Computed values

| Crystal | Space group | Method | Result |
|---|---|---|---|
| C9H12CuN4O6 | P-1 | r²SCAN+rVV10 | net moment 1.00 μB/formula unit |
| Tl₂AuNbO₄ | Amm2 | r²SCAN | net moment 0.00 μB per formula unit |
| sodium manganese pyrophosphate (Na₂MnP₂O₇) | Imma | r²SCAN | magnetic moment per formula unit 0.00 μB |
| Ti₂Cu₃Si | P6₃/mmc | HSE | total magnetic moment per formula unit 2.95 μB |